Simulation summary

formula; symmetry; functional; remark; result
rhombohedral Mg7Se5Te2; R3m, no. 160; PET-OMAD-S (machine-learned potential); -; "volume of the unit cell (hexagonal axes, Z = 3) 1179 Å³; volume per atom 28.07 Å³"
orthorhombic NaLiTa2O6; Pmm2, no. 25; MACE-MPA-0 (machine-learned potential); -; "volume of the unit cell 127.5 Å³; number of formula units Z 1"
monoclinic NaLa2CsTe4; P2/m, no. 10; MACE-MPA-0 (machine-learned potential); -; "volume of the unit cell 330.2 Å³; number of atoms in the cell 8"
rhombohedral ordered GaP0.4As0.6; R3m, no. 160; GFN1-xTB (tight binding); -; "volume of the unit cell (hexagonal axes) 700.0 Å³; number of atoms in the cell 30"
wolframite-type MgWO4; P2/c; DFT-PBEsol; -; "volume of the unit cell 131.2 Å³; number of formula units Z 2"
orthorhombic Fe5PtPd4; Cmmm, no. 65; MACE-MPA-0 (machine-learned potential); -; "volume of the unit cell 280.8 Å³; number of atoms in the cell 20"
trigonal Ba6N3I2Cl; P-3m1, no. 164; DFT (r2SCAN); -; "volume of the unit cell 366.4 Å³; number of formula units Z 1"
monoclinic Mo3Te2Se4; Cm, no. 8; r2SCAN+rVV10; -; volume of the unit cell (18 atoms) 407.5 Å³
cubic BaTaO3; Pm-3m, no. 221; DFT (LDA); -; "volume of the unit cell (5 atoms) 65.82 Å³; volume per atom 13.16 Å³"
cubic MgLaCdIn; F-43m, no. 216; r2SCAN+D3(BJ)+SOC; -; volume of the unit cell (16 atoms) 408.5 Å³
rhombohedral COS; R3m, no. 160; PET-MAD-S 1.6+D3(BJ) (machine-learned potential); -; "volume of the unit cell (hexagonal axes, 9 atoms) 193.0 Å³; volume per atom 21.44 Å³"
MgZnCd2Te4; Cm; DFT (LDA); -; "volume of the unit cell 494.9 Å³; number of formula units Z 2"
tetragonal MoRu3; I4/mmm, no. 139; DFT-PBEsol; -; volume of the unit cell (8 atoms) 110.7 Å³
FePd; Pm-3m; PET-OMat-S (machine-learned potential); not the ground state; volume of the unit cell (Z = 1) 28.27 Å³
TaIrGe; P-6m2; MACE-MPA-0 (machine-learned potential); -; volume of the unit cell (3 atoms) 46.46 Å³
cubic ordered Ba0.75Sr0.25; Fm-3m, no. 225; DFT (r2SCAN); -; volume of the unit cell (16 atoms) 999.4 Å³